Simulation summary

TaCo3 (R-3m) was studied in r2SCAN, where its vibrational Helmholtz free energy at 50 K equals 35 meV/atom, its vibrational Helmholtz free energy at 100 K equals 33 meV/atom, its vibrational Helmholtz free energy at 200 K equals 17 meV/atom, its vibrational Helmholtz free energy at 298 K equals -9 meV/atom, its vibrational Helmholtz free energy at 600 K equals -130 meV/atom and its vibrational Helmholtz free energy at 1000 K equals -351 meV/atom. monoclinic ordered GeTe0.5S0.5 (P21/m, monoclinic) was studied in r2SCAN, where its vibrational Helmholtz free energy at 50 K equals 22 meV/atom, its vibrational Helmholtz free energy at 100 K equals 15 meV/atom, its vibrational Helmholtz free energy at 200 K equals -11 meV/atom, its vibrational Helmholtz free energy at 298 K equals -50 meV/atom, its vibrational Helmholtz free energy at 600 K equals -211 meV/atom and its vibrational Helmholtz free energy at 1000 K equals -485 meV/atom.